First-principles data

crystal; space group; method; result
tetragonal Ca2Rh2GeSi; P4mm; DFT (r2SCAN); "unit cell volume 119.2 Å³; number of formula units Z 1; volume per atom 19.87 Å³"
TiNbB3; Cmcm; DFT (r2SCAN); "unit cell volume 194.0 Å³; number of atoms in the cell 20"
tetragonal CsY18Au38; P4/mmm; DFT (r2SCAN); unit cell volume (57 atoms) 1235 Å³
orthorhombic Nb4MoN5; Amm2; DFT (PBEsol); "unit cell volume (Z = 2) 209.8 Å³; volume per atom 10.49 Å³"
trigonal Mn2PtNi9; P-3m1; SOGGA11; "unit cell volume 150.0 Å³; number of formula units Z 1"
triclinic C6H5FN2; P-1; r2SCAN+D3(BJ); "unit cell volume 280.1 Å³; number of formula units Z 2"
cubic Ti2FeCo; Fm-3m; DFT (r2SCAN); "unit cell volume 211.8 Å³; number of formula units Z 4"
HgSO4; Pmn21; DFT-LDA; "unit cell volume (12 atoms) 147.7 Å³; volume per atom 12.31 Å³"
HfZrLi2; P4mm; DFT (PBEsol); "unit cell volume 83.45 Å³; number of atoms in the cell 4"
triclinic Ag2RhSiSe5; P-1; r2SCAN+rVV10; "unit cell volume 797.0 Å³; number of formula units Z 4"
monoclinic RhCu2Al4; C2/m; r2SCAN+rVV10; "unit cell volume 191.7 Å³; number of formula units Z 2; volume per atom 13.69 Å³"
hexagonal Li3As; P63/mmc; DFT (PBE); "unit cell volume 128.8 Å³; number of formula units Z 2; volume per atom 16.10 Å³"